{"formula": "Na2ZnSi3O8", "sg": "P21", "xc": "HSE06", "unit cell volume [Å³]": 362.3, "number of atoms in the cell": 28}
{"formula": "InGaSe2", "sg": "P-3m1", "xc": "PET-OMAD-S+D3(BJ) (machine-learned potential)", "unit cell volume [Å³]": 402.5, "number of atoms in the cell": 16}
{"formula": "TlBiSb2O8", "sg": "C2", "xc": "r2SCAN+rVV10", "unit cell volume [Å³]": 318.5, "number of atoms in the cell": 24}
{"formula": "rock-salt germanium monotelluride", "xc": "r²SCAN", "unit cell volume [Å³]": 213.4, "number of atoms in the cell": 8}
{"formula": "Ba2AuN", "sg": "R-3m", "xc": "MACE-MPA-0+D3(BJ) (machine-learned potential)", "unit cell volume (hexagonal axes) [Å³]": 332.8, "number of atoms in the cell": 12}
{"formula": "AuCu4Ag2In2", "sg": "C2/m", "xc": "HSE06", "unit cell volume [Å³]": 288.6, "number of formula units Z": 2}
{"formula": "barium cyanamide", "sg": "R-3m", "xc": "HSEsol", "unit cell volume (hexagonal axes, Z = 3) [Å³]": 238.3}
{"formula": "LiAg3Se2", "sg": "P-3m1", "xc": "r2SCAN+D4", "unit cell volume [Å³]": 243.2, "number of formula units Z": 2}
{"formula": "ordered PbZr0.2Ti0.8O3", "sg": "Cmm2", "xc": "HSEsol", "unit cell volume [Å³]": 643.0, "number of atoms in the cell": 50, "volume per atom [Å³]": 12.86}
{"formula": "ScZn2", "sg": "P-3m1", "xc": "HSE06", "unit cell volume [Å³]": 103.6, "number of atoms in the cell": 6}
{"formula": "Nd4CN3", "sg": "Pm-3m", "xc": "r2SCAN+rVV10", "unit cell volume [Å³]": 139.4, "number of formula units Z": 1}
{"formula": "TaV7", "sg": "I4/mmm", "xc": "HSE06", "unit cell volume [Å³]": 219.5, "number of atoms in the cell": 16, "volume per atom [Å³]": 13.72}
{"formula": "CuAlBi", "sg": "P63mc", "xc": "PBEsol", "unit cell volume (Z = 2) [Å³]": 126.0}
{"formula": "Sr3Mg2As4", "sg": "C2/m", "xc": "rev-vdW-DF2", "unit cell volume (18 atoms) [Å³]": 484.4}
{"formula": "NaLuO2", "sg": "R-3m", "xc": "PBE+U", "unit cell volume (hexagonal axes, 12 atoms) [Å³]": 162.6}
{"formula": "Hf3Sn", "sg": "P63/mmc", "xc": "r²SCAN", "unit cell volume [Å³]": 171.2, "number of formula units Z": 2}
{"formula": "Ca3In3Sn2VO14", "sg": "P321", "xc": "PBEsol", "unit cell volume (Z = 1) [Å³]": 324.6}
{"formula": "C22H24O4", "sg": "P-1", "xc": "SevenNet-l3i5+D3(BJ) (machine-learned potential)", "unit cell volume [Å³]": 924.5, "number of formula units Z": 2, "volume per atom [Å³]": 9.245}
{"formula": "In2GaBi3", "sg": "P3m1", "xc": "PET-OMAD-S (machine-learned potential)", "unit cell volume [Å³]": 430.2, "number of formula units Z": 2, "volume per atom [Å³]": 35.85}
{"formula": "KLiSnS2", "sg": "C2/m", "xc": "PET-MAD-S 1.6+D3(BJ) (machine-learned potential)", "unit cell volume [Å³]": 513.4, "number of formula units Z": 4, "volume per atom [Å³]": 25.67}
{"formula": "MnIn11W12O48", "sg": "Cmmm", "xc": "r2SCAN+U", "unit cell volume (Z = 2) [Å³]": 1731}
{"formula": "LaPt3B", "sg": "P4mm", "xc": "HSE06", "unit cell volume (Z = 1) [Å³]": 83.18}
{"formula": "Pd2In3", "sg": "P-3m1", "xc": "PBEsol", "unit cell volume (Z = 1) [Å³]": 97.76, "volume per atom [Å³]": 19.55}
{"formula": "Heusler Ni2MnSn", "sg": "Fm-3m", "xc": "r²SCAN", "unit cell volume [Å³]": 218.9, "number of formula units Z": 4}